r²SCAN predicts that amorphous Fe₄₄P₂₅Co₁₇Si₁₄ (remark: a learned potential made the glass; this method failed its lab check) has a lattice component of the thermal conductivity at room temperature of 0.75 W/mK.